First-principles data

At the r²SCAN level, ScGaSi (space group Cmcm, No. 63) shows a mean Bader atomic volume of scandium of 11.1 Å³, a mean Bader atomic volume of gallium of 19.7 Å³ and a mean Bader atomic volume of silicon of 21.6 Å³. At the r²SCAN level, Ca4Al6WO16 (space group I-4, No. 82) shows a hole effective mass m_h* in the (001) plane of 8.7 m_0 and a c-axis hole effective mass of 8.2 m_0. At the r²SCAN level, rutile-type TaO2 shows a formation enthalpy of -2.81 eV per atom. At the r²SCAN level, PtSiSb (space group Pbca, No. 61) (remark: may be too low, without LO-TO splitting) shows a maximum phonon wavenumber of 435 cm⁻¹. According to PBEsol+DMFT, CrB-type MoB has a largest lasting magnetic moment of any d shell in the paramagnetic regime of 0.065 Bohr magnetons, a maximum equal-time d-shell moment of 1.718 Bohr magnetons and a mass enhancement m*/m of 1.089. At the r²SCAN+D3(BJ)-ATM level, SrVAlS4 (space group P4/nbm, No. 125) shows a CBM effective mass of 1.61 m_0. At the r²SCAN level, Y3Ni2PdAl3 (space group P-62m) (remark: metallic, and in good metals electrons carry most of the heat) shows a ratio of bulk modulus to shear modulus of 3.07, a longitudinal speed of sound of 5.03 km/s, a sound velocity v_T (shear mode) of 2.40 km/s, a Debye velocity of 2.70 km/s, a Debye temperature of 303 K and an amorphous limit of the lattice thermal conductivity of 0.78 W m⁻¹ K⁻¹. At the r²SCAN+rVV10 level, C6H6I2N2O (space group P-1, No. 2) shows a carbon 2p occupation number per atom of 2.6, a normalized first moment of the occupied C 2p projected density of states about the VBM of -5.51 eV, a hydrogen 1s occupation number per atom of 0.6, a normalized first moment of the occupied H 1s projected density of states about the VBM of -6.75 eV, an oxygen 2p occupation number per atom of 4.6 and a normalized first moment of the occupied O 2p projected density of states about the VBM of -3.05 eV. According to HSE06 with spin–orbit coupling, Cu2ZrSeS2 (space group C2/m, No. 12) has a Seebeck coefficient α (undoped, direction of maximum σ, T = 600 K) of 47 μV/K, an intrinsic thermopower along the second most conductive direction at 900 K of 314 μV/K and a thermoelectric power of the undoped crystal along its least conducting principal axis at 600 K of 17 μV/K. At the LDA level, PdPtNi8 (space group P4/m, No. 83) shows an average DOS within approximately ±0.4 eV of the Fermi level of 1.601 states/eV per atom, a spin polarization near E_F of -53.85 % and a largest atomic spin magnetic moment of 0.644 Bohr magnetons. According to r²SCAN, CaHf7O15 (space group P1) has a formation enthalpy of -3.71 eV per atom. According to a photodiode's simulation (drift-diffusion, with HSE06's gap and AMSET on r²SCAN's bands), Y4O5S (space group P-3m1, No. 164) (wavelength: 266, thickness: 1000, diameter: 30, bias: 2, gap: HSE06, bands: semilocal) has a photodiode cut-off frequency of 5.87 GHz, a quantum efficiency at a wavelength of 266 nm of 46 %, an efficiency-bandwidth product of 2.69 GHz and a saturation current density J_sat of 2513.3 A/cm². According to r²SCAN+rVV10 with HSE06 band edges, a missing iodine atom (V_I) in PtI3 (space group C2/c, No. 15) (at (0.13, 0.43, 0.14), Wyckoff 8f, μ_i from equilibrium with the crystal's decomposition phases) has an E_form (E_F at midgap) of 0.80 eV. According to r²SCAN, VFe4Rh (space group Cmmm) has a bare conduction-electron plasma energy E_p of 5.17 eV, a minimum Drude plasma frequency over polarization directions of 4.45 eV, a solar energy absorption of an opaque layer of 41 %, a visible light transmission (VLT) through a 10 nm film of 17 %, a spectral width of the hyperbolic regime of 0.00 eV and an average imaginary part of the interband relative permittivity (800–2500 nm) of 25. According to BEEF-vdW, In4As2NP (space group Cm, No. 8) (+3% strain applied along the [001] axis) has a min. optical phonon freq. at Γ (imag. as negative) of 35.20 cm⁻¹. At the PBEsol level, CaLaCo2Si4 (space group Amm2, No. 38) shows a formation enthalpy of -0.68 eV per atom. At the r²SCAN+rVV10 level, CsAs4O6Br (space group P6/mmm, No. 191) shows a hole effective mass m_h* in the (001) plane of 0.81 m_0. At the PBEsol level, MgFePd6 (space group P4/mmm, No. 123) ((001) plane strained biaxially by +1%) shows a net spin moment of 0.51 Bohr magnetons per atom. According to r²SCAN, with independent particles, Mo3Fe3C (space group Fd-3m, No. 227) has a thin-film extinction coefficient (k) at λ = 193 nm of 2.31, a Re(ñ) of the film at 193 nm of 1.47 and an absorber thickness for OD = 3 at λ = 193 nm of 47 nm. At the r²SCAN level, Hf2MoSi6 (space group C222, No. 21) shows a cell volume per atom of 15.0 Å^3/atom. At the r²SCAN+rVV10 shifted to the HSE06 gap level, BaSrS2 (space group P6_3/mmc, No. 194) shows a photon energy hν at the 1 per micron onset of direct absorption of 3.56 eV, a computed excess of the optical onset over the energy gap of 0.46 eV, a photon energy hν at the 10 per micron onset of direct absorption of 3.79 eV, a direct optical absorption coefficient α at λ = 589 nm of 0.00 per μm and an ideal PCE at 0.5 μm absorber thickness (direct transitions only) of 0.9 %. According to LDA, V2AlO (space group P6_3/mmc, No. 194) (remark: doubtful: it includes the strain energy of another functional's geometry) has a formation enthalpy of -1.31 eV per atom. At the r²SCAN level, RhAu2Zn3 (space group P4/mmm, No. 123) shows a cell volume per atom of 14.8 Å^3/atom. According to HSE06, the phosphorus–titanium complex (P_Si–Ti_Si) in β-Si3N4 (space group P6_3/m, No. 176) (remark: some electrons of P_Si–Ti_Si(-3) may be the host's own) has an ε(2−/3−) − E_v of 5.49 eV and an E_c − ε(2−/3−) of 0.29 eV.